Simulation summary

[r2SCAN+rVV10] rhombohedral C9H27Ge4 (R-3): band centre from the valence band top (filled shells, H 1s) = -4.83 eV